Calculated properties

When AlH3 (R-3c) is measured, a = 4.449, c = 11.804 Å (α). With HSE06+D3, we obtain for alpha-AlH3 an a-axis length of 4.291 Å and a cell parameter along the c axis of 11.651 Å.
Experiment gives unstrained Mg2GeO4 (olivine, Pnma) a density of 4.029 g/cm³ (single crystal, 298 K). With HSE, we obtain for Mg2GeO4 (space group I-42d) (+3% biaxial strain in the (001) plane) an a-axis length of 7.317 Å, a cell parameter along the c axis of 6.515 Å, a density ρ of 3.527 g cm⁻³, a mean distance to the closest neighbouring atom of 1.824 Å, a shortest bond length from Ge to its first coordination sphere of 1.761 Å and a first-shell Ge bond distance (max.) of 1.761 Å.